Simulation summary

- monoclinic HfO$_{2}$ (P2$_{1}$/c, no. 14), $\mathrm{Cu_{i}}$–$\mathrm{S_{O}}$ pair: r2SCAN (remark: a level of S_O–Cu_i may be missing) binding energy of the complex for $\mathrm{S_{O}}$ (q = +2) + $\mathrm{Cu_{i}}$ (q = +2) ⇌ ($\mathrm{S_{O}}$–$\mathrm{Cu_{i}}$) (q = +4) (positive means attraction) -0.52 eV, binding energy of the complex for $\mathrm{S_{O}}$ (q = 0) + $\mathrm{Cu_{i}}$ (q = +2) ⇌ ($\mathrm{S_{O}}$–$\mathrm{Cu_{i}}$) (q = +2) (positive means attraction) 0.53 eV, binding energy of the complex for $\mathrm{S_{O}}$ (q = 0) + $\mathrm{Cu_{i}}$ (q = +1) ⇌ ($\mathrm{S_{O}}$–$\mathrm{Cu_{i}}$) (q = +1) (positive means attraction) 0.75 eV, binding energy of the complex for $\mathrm{S_{O}}$ (q = 0) + $\mathrm{Cu_{i}}$ (q = -1) ⇌ ($\mathrm{S_{O}}$–$\mathrm{Cu_{i}}$) (q = -1) (positive means attraction) 0.88 eV
- alpha-Al$_{2}$O$_{3}$ (R-3c, no. 167), $\mathrm{Y_{Al}}$–$\mathrm{Cl_{O}}$ pair: r2SCAN (remark: the host may rearrange around Cl_O–Y_Al(-1); the host may rearrange around Cl_O(-1)) binding energy of the complex for $\mathrm{Cl_{O}}$ (q = -1) + $\mathrm{Y_{Al}}$ (q = 0) ⇌ ($\mathrm{Cl_{O}}$–$\mathrm{Y_{Al}}$) (q = -1) (positive means attraction) 0.31 eV